Formula	Space group	Functional	Result
RuCr4W	F-43m	r2SCAN	imaginary part of the interband dielectric function at 0.5 eV 119; imaginary part of the interband dielectric function at 0.75 eV 71; imaginary part of the interband dielectric function at 1 eV 49; imaginary part of the interband dielectric function at 1.25 eV 51; imaginary part of the interband dielectric function at 1.5 eV 59; imaginary part of the interband dielectric function at 2 eV 40
Cu3AsSe2S2	C2	r2SCAN	imaginary part of the interband dielectric function at 3 eV 9.6; imaginary part of the interband dielectric function at 5 eV 5.4
Pt3In2Si	Cmcm	r2SCAN	imaginary part of the interband dielectric function at 3 eV 11; imaginary part of the interband dielectric function at 5 eV 9.0
Ga2NiMgBa	P4/mmm	r2SCAN	imaginary part of the interband dielectric function at 3 eV 14; imaginary part of the interband dielectric function at 5 eV 5.2